Computed values

Crystal & Space group & Case & Method & Result \\
\hline
U2N2S & P-3m1 & - & r2SCAN & wavelength (dip in reflectance) 480 nm; reflectance (dip in reflectance) 22 % \\
SrHOI & P63mc & -3% biaxial strain in the (0001) plane & LDA & calculated smallest direct gap 3.287 eV \\
Al8Ga2Cr & C2/m & - & r2SCAN & states at the Fermi level per eV per atom of its element (Cr 3d) 0.69; states at the Fermi level per eV per atom of its element (Ga 4s) 0.099; states at the Fermi level per eV per atom of its element (Ga 4p) 0.24; states at the Fermi level per eV per atom of its element (Al 3p) 0.20 \\
Cd4LaSr3 & P4/mmm & - & r2SCAN & energy of formation -0.35 eV per atom \\
UCaTl2Se4 & P2/m & - & r2SCAN+rVV10 & electron density of states mass 1.6 m_e; effective density of conduction states at 300 K 4.8e+19 per cm³; distance to the next conduction band of its spin 0.15 eV; distance to the conduction bottom of the other spin 0.84 eV; hole mass 1.8 m_e; hole density of states mass 2.0 m_e \\
MnTa & Pm-3m & - & r2SCAN & density 13.87 g/cm³; cohesive energy 5.72 eV/atom; states at Fermi level 0.216 per eV per atom \\
K3HSe2O8 & C2/c & (20-1) surface, outermost layer half a layer of H, subsurface O & r2SCAN & filled surface states above valence top 0.64 eV; tensile surface stress averaged over directions 0.3 N/m \\
SnAg2Tl2Te4 & Fmm2 & - & r2SCAN+rVV10 shifted to the HSE06 gap & refractive index at long wavelengths 3.49; electronic permittivity 12.2; refractive index at 589 nm 4.15; birefringence at long wavelengths 0.195; birefringence at 589 nm 1.130; onset of direct absorption at 1 per μm 1.19 eV \\
Ta3RuS8 & Imm2 & - & optB86b-vdW & net moment 0.00 μB per atom \\
K4Cu2SbAs & Amm2 & at 300 K & r2SCAN+rVV10 & median free path (heat carriers) 14 nm; median speed (heat carriers) 2.1 km/s; median lifetime (heat carriers) 6.1 ps \\
hexagonal TiZnO3 & - & - & r2SCAN+U+rVV10 & shear modulus 65 GPa; Young's modulus 177 GPa \\
Zr14N19 & Cmcm & - & r2SCAN & net moment 0.00 μB per atom \\